Computed values

crystal; space group; method; result
monoclinic WO₂IBr; Cc, No. 9; r2SCAN+rVV10 shifted to the HSE06 gap; "refractive index at long wavelengths 2.97; electronic permittivity 8.80; refractive index at 589 nm 3.25; birefringence at long wavelengths 0.857; birefringence at 589 nm 0.795; onset of direct absorption at 1 per μm 1.43 eV"
orthorhombic MgI₂·8H₂O; Cmce, No. 64; r2SCAN+rVV10 shifted to the HSE06 gap; "refractive index at long wavelengths 1.61; electronic permittivity 2.60; refractive index at 589 nm 1.64; birefringence at long wavelengths 0.038; birefringence at 589 nm 0.038; Abbe number 34"
monoclinic C₁₁H₁₆O₂S₅; P2₁, No. 4; r2SCAN+rVV10 shifted to the HSE06 gap; "refractive index at long wavelengths 1.86; electronic permittivity 3.45; refractive index at 589 nm 1.93; birefringence at long wavelengths 0.199; birefringence at 589 nm 0.274; Abbe number 12"
Na5AuAs2; R-3m; r2SCAN shifted to the HSE06 gap; "refractive index at long wavelengths 2.81; electronic permittivity 7.88; refractive index at 589 nm 3.80; birefringence at long wavelengths 0.867; birefringence at 589 nm 2.270; onset of direct absorption at 1 per μm 1.57 eV"
K2Li2HfSe4; C2/m; r2SCAN shifted to the HSE06 gap; "refractive index at long wavelengths 2.34; electronic permittivity 5.49; refractive index at 589 nm 2.66; birefringence at long wavelengths 0.182; birefringence at 589 nm 0.486; onset of direct absorption at 1 per μm 1.93 eV"
YAgTe2O8; I-4; r2SCAN shifted to the HSE06 gap; "refractive index at long wavelengths 2.06; electronic permittivity 4.23; refractive index at 589 nm 2.15; birefringence at long wavelengths 0.064; birefringence at 589 nm 0.081; onset of direct absorption at 1 per μm 2.70 eV"
cubic K₂TlRhF₆; Fm-3m, No. 225; r2SCAN shifted to the HSE06 gap; "refractive index at long wavelengths 1.67; electronic permittivity 2.80; refractive index at 589 nm 1.71; Abbe number 23; onset of direct absorption at 1 per μm 4.26 eV; calculated onset above band gap 0.03 eV"
orthorhombic YbReO₃; Pnma, No. 62; r2SCAN shifted to the HSE06 gap; "refractive index at long wavelengths 3.66; electronic permittivity 13.4; refractive index at 589 nm 1.63; birefringence at long wavelengths 0.191; birefringence at 589 nm 0.369; onset of direct absorption at 1 per μm 1.21 eV"
monoclinic Rb₂KInCl₄; P2/m, No. 10; r2SCAN+rVV10 shifted to the HSE06 gap; "refractive index at long wavelengths 1.71; electronic permittivity 2.93; refractive index at 589 nm 1.76; birefringence at long wavelengths 0.004; birefringence at 589 nm 0.003; Abbe number 22"
triclinic C₉H₁₀O₄; P-1, No. 2; r2SCAN+rVV10 shifted to the HSE06 gap; "refractive index at long wavelengths 1.77; electronic permittivity 3.14; refractive index at 589 nm 1.83; birefringence at long wavelengths 0.466; birefringence at 589 nm 0.547; Abbe number 18"
rhombohedral KNaI₂; R-3m, No. 166; r2SCAN shifted to the HSE06 gap + SOC; "refractive index at long wavelengths 1.79; electronic permittivity 3.19; refractive index at 589 nm 1.83; birefringence at long wavelengths 0.003; birefringence at 589 nm 0.004; Abbe number 25"
tetragonal Sr₃In₂O₅Br₂; I4/mmm, No. 139; r2SCAN+rVV10 shifted to the HSE06 gap; "refractive index at long wavelengths 1.92; electronic permittivity 3.68; refractive index at 589 nm 1.96; birefringence at long wavelengths 0.005; birefringence at 589 nm 0.007; Abbe number 32"
orthorhombic BaPb₃Te₄; Cmmm, No. 65; r2SCAN+rVV10 shifted to the HSE06 gap; "refractive index at long wavelengths 3.75; electronic permittivity 14.0; refractive index at 589 nm 5.92; birefringence at long wavelengths 0.056; birefringence at 589 nm 0.195; onset of direct absorption at 1 per μm 1.66 eV"
monoclinic Co₂P₂O₇·2H₂O; P2₁/c, No. 14; r2SCAN+U shifted to the HSE06 gap; "refractive index at long wavelengths 1.65; electronic permittivity 2.72; refractive index at 589 nm 1.66; birefringence at long wavelengths 0.016; birefringence at 589 nm 0.017; Abbe number 65"
CrF5; Pbcm; r2SCAN+U+rVV10 shifted to the HSE06 gap; "refractive index at long wavelengths 1.76; electronic permittivity 3.10; refractive index at 589 nm 1.81; birefringence at long wavelengths 0.133; birefringence at 589 nm 0.153; Abbe number 21"
monoclinic MgZr₄(PO₄)₆; Pc, No. 7; r2SCAN shifted to the HSE06 gap; "refractive index at long wavelengths 1.66; electronic permittivity 2.77; refractive index at 589 nm 1.68; birefringence at long wavelengths 0.013; birefringence at 589 nm 0.014; Abbe number 49"